* GeC (Pmma): rev-vdW-DF2 unit cell volume (Z = 4) 101.6 Å³
* MnNiRuGa (F-43m): r2SCAN+rVV10 volume of the conventional unit cell 202.1 Å³, number of atoms in the cell 16, volume per atom 12.63 Å³
* InGaPSb (R3m): MACE-MPA-0 (machine-learned potential) unit-cell volume (hexagonal axes, 12 atoms) 343.9 Å³
* BaTaInSi2 (Cmmm): PET-OMat-S (machine-learned potential) unit-cell volume 470.9 Å³, number of formula units Z 4
* CaAg2GeS4 (I222): PET-OMAD-S (machine-learned potential) unit cell volume 335.4 Å³, number of atoms in the cell 16
* Sr2Ni2O5 (Pbam): r2SCAN+U unit cell volume 221.6 Å³, number of formula units Z 2
* Ho7Co4InGe12 (P4/m): DFT-PBE volume of the unit cell (Z = 1) 449.3 Å³, volume per atom 18.72 Å³
* Zr3RhGa3Ge2 (P-62m): DFT-r2SCAN volume of the conventional unit cell 155.1 Å³, number of formula units Z 1
* fcc Pd: rSCAN volume of the conventional unit cell 59.67 Å³, number of atoms in the cell 4
* ordered AlSb0.25As0.75 (P-43m): r2SCAN+D3(BJ) conventional cell volume (8 atoms) 192.8 Å³
* GaPSiSe (P3m1): rev-vdW-DF2 volume of the unit cell (Z = 1) 90.39 Å³
* TiMoS2Se2 (P3m1): DFT (LDA) cell volume 112.1 Å³, number of formula units Z 1
* full-Heusler TiFe2Si: SCAN unit cell volume 180.2 Å³, number of formula units Z 4
* Co2Zn (Cmcm): DFT-r2SCAN unit cell volume (12 atoms) 137.9 Å³, volume per atom 11.49 Å³
* Al4Ga3Sb5As2 (R3m): PW91 volume of the conventional unit cell (hexagonal axes, Z = 3) 1203 Å³
* SrScAuSe3 (P2_1/m): DFT-r2SCAN conventional cell volume 291.2 Å³, number of formula units Z 2, volume per atom 24.27 Å³